PET-OMAD-S (machine-learned potential) predicts that NbMo2 in I4/mmm has an entropy at 298.15 K of 86.70 J/(mol K).

In the lab, Ca (Fm-3m) at ambient pressure shows a Grüneisen parameter of 1.16 and a heat capacity of 25.9 J/(mol K) (298 K). In the lab, Ca (α, Fm-3m) at ambient pressure shows a linear thermal expansion coefficient of 22.3 10⁻⁶/K (293 to 573 K). DFT-PBEsol gives α-Ca (6 GPa) (remark: doubtful: the smearing may have much effect on the result) a mean linear thermal expansion coefficient at 300 K of 8.039 10⁻⁶/K, a mean Grüneisen parameter at 300 K of 0.667 and a heat capacity at constant pressure at 300 K of 24.73 J/(mol K).

PET-MAD, harmonic (on a structure that the potential relaxed and DFT didn't) gives CH₉P₂O₂N in No. 1 a ratio of the lowest phonon gap's upper edge to its lower (1 if there is no gap) by a learned potential of 1.29, a zero-point energy by a learned potential of 206.9 meV per atom, a vibrational entropy at 298 K by a learned potential of 206 J/(mol K) and a harmonic heat capacity at 298 K by a learned potential of 152 J/(mol K).

In experiments on Pt3SrP (P4/nmm), the Sommerfeld coefficient is 12.7 mJ/(mol K²) (polycrystal, specific heat). r2SCAN with the coupling to phonons predicts that Pt₃SrP in No. 99 has a Sommerfeld coefficient γ in r2SCAN of 16.76 mJ/(mol K²).

PET-OMAD-S (machine-learned potential) predicts that MgCu2-type Pd₂Ba has a lowest optical phonon at the zone centre (negative if imaginary) of 83.44 cm⁻¹, a mean linear thermal expansion coefficient at 300 K of 14.35 10⁻⁶/K, a mean Grüneisen parameter at 300 K of 1.784, a heat capacity at constant pressure at 300 K of 74.85 J/(mol K) and an entropy at 298.15 K of 132.48 J/(mol K).

PET-MAD, by thermodynamic integration predicts that Cu₄ZrP₃ in No. 166 has a melting point by a universal potential of 1378 K, a heat of fusion by a universal potential of 124.8 kJ/mol and a change of volume on melting by a universal potential of 1.5 %.

PBEsol, harmonic, at constant volume gives TaLiB₄ in No. 191 a harmonic heat capacity at 298 K by PBEsol of 93.0 J/(mol K).

r2SCAN+rVV10, quasi-harmonic to first order, at constant pressure gives ThMnSbN in P4/nmm a heat capacity at constant pressure at 300 K by r2SCAN of 90.0 J/(mol K).

PBEsol, quasi-harmonic to first order, at constant pressure predicts that PdSrH₃ in No. 221 has a heat capacity at constant pressure at 300 K by PBEsol of 76.0 J/(mol K).

a learned potential, harmonic, at constant volume, on a structure that the potential relaxed and DFT didn't predicts that InLuPbS₄ in No. 62 (element: Pb) has a harmonic heat capacity at 298 K by a learned potential of 162.4 J/(mol K).

PBEsol, quasi-harmonic to first order, at constant pressure, with the electrons' part, if any gives GaZnEr in No. 186 a heat capacity at constant pressure at 300 K by PBEsol of 73.5 J/(mol K).

DFT-PBEsol predicts that Na₃KBr₄ in No. 221 has a mean linear thermal expansion coefficient at 300 K of 44.15 10⁻⁶/K, a mean Grüneisen parameter at 300 K of 1.839, a heat capacity at constant pressure at 300 K of 209.44 J/(mol K) and an entropy at 298.15 K of 368.80 J/(mol K).